Simulation summary

PbBi8Ge7Se20 (P3m1) / r2SCAN+rVV10 / volume of the conventional unit cell (36 atoms) 951.5 Å³ / volume per atom 26.43 Å³